Simulation summary

## TaNb6Mo5 in Cmmm
r2SCAN meta-GGA results
elastic modulus c11: 297 GPa
elastic modulus c12: 208 GPa
elastic modulus c13: 148 GPa
elastic modulus c22: 301 GPa
elastic modulus c23: 150 GPa
elastic modulus c33: 350 GPa